Computed values

Within r²SCAN+rVV10, rhombohedral Pr4BiPdTe3 (R3m) is found to have an energy of formation of -1.42 eV per atom.
Within DFT-r2SCAN, triclinic Ag3AlF8 (P1) is found to have an energy of formation of -2.08 eV per atom.
Within DFT (LDA), rhombohedral Mg2Zn2S3Se (R3m) is found to have an energy of formation of -1.10 eV per atom.
La5Si2As (I4/mcm) was studied in DFT-r2SCAN, where its energy of formation equals -0.87 eV per atom.
Within MACE-MPA-0 (a learned potential that was trained on PBE), at its own relaxed structure and not DFT's, PrH2 (Fm-3m) is found to have an energy of formation of -0.61 eV per atom. Experiment gives PrH2 (Fm-3m) a formation enthalpy of -47.4 kcal/mol (298 K).
ZrIr2Ga (P4/mmm) was studied in DFT-PBEsol, where its energy of formation equals -0.70 eV per atom.
Sr2SnSe3 (P-3m1) was studied in AM05, where its energy of formation equals -1.47 eV per atom.
Within r²SCAN+U, rhombohedral CaBi2FeO6 (R3) is found to have an energy of formation of -1.74 eV per atom.
tetragonal Yb3Ag2 (P4/mbm) was studied in DFT-r2SCAN, where its energy of formation equals -0.31 eV per atom.
Within OFR2, SnGeSe4 (P-42c) (remark: doubtful: it includes the strain energy of another functional's geometry) is found to have an energy of formation of -0.29 eV per atom.
Within DFT-r2SCAN, orthorhombic La2Au3Ga (Pmm2) is found to have an energy of formation of -0.90 eV per atom.
monoclinic Mg(SCN)2·4H2O (P2_1/c) was studied in r²SCAN+rVV10, where its energy of formation equals -0.83 eV per atom.
Within DFT-r2SCAN, monoclinic Ag4Si2SeSTe4 (Cm) is found to have an energy of formation of -0.17 eV per atom.
MgGeAs2 (I-42d) was studied in DFT-PBEsol, where its energy of formation equals -0.23 eV per atom.
Within DFT-r2SCAN, HfZrNi (Fddd) is found to have an energy of formation of -0.31 eV per atom.
tetragonal MoCo3Ni4 (I4/mmm) was studied in DFT-HSE06 (remark: doubtful: it includes the strain energy of another functional's geometry), where its energy of formation equals 0.00 eV per atom.